Q: What does r2SCAN+U give for orthorhombic TiMnSb2O8 (Cmmm) (remark: without LO-TO splitting)?
A: The highest phonon wavenumber at q = 0 (without LO–TO splitting) is 779 cm^-1.

Task: estimate the r2SCAN result for TiCoGa (R3m).
Answer: average Ti Bader charge 1.35 e, average Co Bader charge -1.02 e and average Ga Bader charge -0.32 e

Q: What does optB88-vdW give for orthorhombic LaHI2 (Cmcm)?
A: The calculated band gap E_g is 2.9 eV.

Q: What does r2SCAN give for K3Ag (Fm-3m)?
A: The volume per atom is 44 Å³ per atom.

Task: estimate the TASK result for the (010) surface of CrGa2Sb2 (Ibam) (11.7 Å film).
Answer: near-Fermi-level density of states (DOS, window half-width ≈ 0.2 eV) 0.229 states/eV per atom and maximum local spin moment 3.444 μ_B

Q: What does r2SCAN give for monoclinic Ni3TaMg2Sb3 (Cc)?
A: The ⟨V_Bader⟩(Mg) is 5.9 Å^3, the ⟨V_Bader⟩(Ta) is 15.8 Å^3, the ⟨V_Bader⟩(Ni) is 16.9 Å^3 and the ⟨V_Bader⟩(Sb) is 27.9 Å^3.

Task: estimate the HSE06 result for Cu substituting for Rh in ZrRhAs (Pnma) (12.5% Cu).
Answer: near-Fermi-level density of states (DOS, window half-width ≈ 0.4 eV) 0.285 states/eV per atom

Task: estimate the HSE06 result for triclinic Ag16Ge7SiO24 (P1).
Answer: calculated band gap E_g 1.6 eV